DFT results

Calculations on OsNbAs (space group F$\bar{4}$3m, No. 216) with r2SCAN yield a volume of the conventional unit cell (Z = 4) of 214.5 Å³.
With r2SCAN, we obtain for Ni$_{15}$Fe$_4$Ge (space group P4/mmm, No. 123) a volume of the conventional unit cell of 218.0 Å³, a number of formula units Z of 1 and a volume per atom of 10.90 Å³.
Calculations on SnNbRu$_2$ (space group Fm$\bar{3}$m, No. 225) with PBE yield a volume of the conventional unit cell of 261.1 Å³ and a number of formula units Z of 4.
Calculations on SrLuCo4Ge4 (space group Cmmm) with HSEsol yield a volume of the conventional unit cell of 308.9 Å³, a number of formula units Z of 2 and a volume per atom of 15.44 Å³.
Calculations on Al$_2$YLaO$_6$ (space group I$\bar{4}$2m, No. 121) with revTPSS yield a volume of the conventional unit cell (Z = 2) of 210.9 Å³.
With rVV10, we obtain for NbF$_4$ (niobium tetrafluoride) (space group I4/mmm, No. 139) a volume of the conventional unit cell (Z = 2) of 134.2 Å³.
Calculations on Zn$_4$CdSe$_5$ (space group I$\bar{4}$m2, No. 119) with PET-OMat-S+D3(BJ) (machine-learned potential) yield a volume of the conventional unit cell of 475.8 Å³ and a number of formula units Z of 2.
With LDA, we obtain for Zn$_5$Cd$_3$S$_5$Se$_3$ (space group P3m1, No. 156) a volume of the conventional unit cell of 348.3 Å³ and a number of formula units Z of 1.
With r2SCAN, we obtain for MgZn4Te5 (space group P3m1) a volume of the conventional unit cell of 592.2 Å³ and a number of formula units Z of 2.
With PET-MAD-S 1.6 (machine-learned potential), we obtain for MgLi$_2$SiS$_4$ (space group I$\bar{4}$, No. 82) a volume of the conventional unit cell (Z = 2) of 324.3 Å³.
Calculations on KCO$_2$ (space group C2/m, No. 12) with r2SCAN yield a volume of the conventional unit cell of 240.9 Å³, a number of formula units Z of 4 and a volume per atom of 15.05 Å³.
Calculations on AlGa$_3$P$_2$Sb$_2$ (space group Cmm2, No. 35) with SevenNet-0 (machine-learned potential) yield a volume of the conventional unit cell of 397.4 Å³ and a number of formula units Z of 2.
Calculations on AuScC$_2$ (space group Amm2, No. 38) with r2SCAN yield a volume of the conventional unit cell of 110.5 Å³ and a number of formula units Z of 2.
Calculations on CuScS$_2$ (space group P3m1, No. 156) with r2SCAN yield a volume of the conventional unit cell (Z = 1) of 72.69 Å³ and a volume per atom of 18.17 Å³.
Calculations on AlB$_3$P$_2$As$_2$ (space group P3m1, No. 156) with GFN1-xTB (tight binding) yield a volume of the conventional unit cell of 115.6 Å³ and a number of formula units Z of 1.
Calculations on Y$_2$Te$_4$SO$_{14}$ (space group P$\bar{1}$, No. 2) with r2SCAN yield a volume of the conventional unit cell of 606.9 Å³ and a number of atoms in the cell of 42.